Simulation summary

When NbCoAl2 (P4/mmm) is calculated with r²SCAN, the volume of the conventional unit cell is 56.00 Å³ and the number of atoms in the cell is 4.

We ran PET-OMat-S (machine-learned potential) on Co4Pd3 (I4/mmm) and found that its volume of the conventional unit cell is 180.2 Å³, its number of formula units Z is 2 and its volume per atom is 12.87 Å³.

When K2Sr2Pt (P-3m1) is calculated with r²SCAN, the volume of the conventional unit cell (10 atoms) is 515.5 Å³ and the volume per atom is 51.55 Å³.

We ran r²SCAN on FeZn2 (Cmcm) and found that its volume of the conventional unit cell is 156.7 Å³, its number of formula units Z is 4 and its volume per atom is 13.06 Å³.